Formula; System; Theory; Remark; Result
ErMg(110)/Gd2O3(110) interface; -; r²SCAN+rVV10 with HSE06 band edges; "this method failed a lab check: a barrier's change between two metals on one substrate; 4f levels left out"; "Schottky barrier height for electrons 0.87 eV; Schottky barrier height for holes 4.52 eV"
Zn(0001) on YTaO4(−111) (M′-fergusonite structure); -; r²SCAN+rVV10 with HSE06 band edges; -; Schottky barrier height for electrons 1.59 eV
single-layer MoTe2 channel with an Al0.6Ta0.4O1.63N0.18 dielectric; -; r²SCAN with hybrid band edges; "a learned potential made the glass; this method failed its lab check"; "electron injection barrier 0.937 eV; hole injection barrier 3.118 eV"
substitutional Ga on the Ge site at the NiGe(101)/Ge(111) interface; 1.79×10¹⁴ atoms/cm²; r2SCAN meta-GGA; "the Fermi level reaches a band edge; an idealized interface; this method failed its lab check"; "ΦBn 0.35 eV; SBH for holes 0.01 eV"
TaO2(110)/Cs2Se3(110) interface; -; r²SCAN+rVV10 with HSE06 band edges; this method failed a lab check: a barrier's change between two metals on one substrate; "Schottky barrier height for electrons 1.05 eV; Schottky barrier height for holes 0.59 eV"
body-centered cubic W(110)/BaF2(111) interface, coincidence cell 2; -; r²SCAN+rVV10 with HSE06 band edges; this method failed a lab check: a barrier's change between two metals on one substrate; "Schottky barrier height for electrons 3.57 eV; Schottky barrier height for holes 5.26 eV"
AlP(001) covered by Mg; -; r²SCAN with HSE06 band edges; "this method failed a lab check: a barrier's change between two contacts on one III–V crystal; this method failed a lab check: a barrier's change between two nitrides or other such compounds on Si or Ge"; "Schottky barrier height for electrons 0.665 eV; Schottky barrier height for holes 1.59 eV"
PdCoO2(0001)/V2O5(001) interface; -; r²SCAN+rVV10 with HSE06 band edges; this method failed a lab check: a barrier's change between two metals on one substrate; "Schottky barrier height for electrons 0.34 eV; Schottky barrier height for holes 2.50 eV"
single-layer ZrNCl/Ni(111) interface; -; r²SCAN+rVV10 with HSE06 band edges; this method failed a lab check: a barrier's change between two contacts, against spectra; "Schottky barrier height for electrons 0.182 eV; Schottky barrier height for holes 2.70 eV"
TiN(001) on a NaCl(001) substrate; -; r²SCAN+rVV10 with HSE06 band edges; -; Schottky barrier height for electrons 1.54 eV
WN(10-10)/Co3O4(100) interface, coincidence cell 2; -; r²SCAN+rVV10 with HSE06 band edges; this method failed a lab check: a barrier's change between two metals on one substrate; "Schottky barrier height for electrons 1.19 eV; Schottky barrier height for holes 2.01 eV"
AlP(001) covered by Ni2Si; -; r²SCAN with HSE06 band edges; "this method failed a lab check: a barrier's change between two contacts on one III–V crystal; this method failed a lab check: a barrier's change between two nitrides or other such compounds on Si or Ge"; "Schottky barrier height for electrons 0.695 eV; Schottky barrier height for holes 1.56 eV"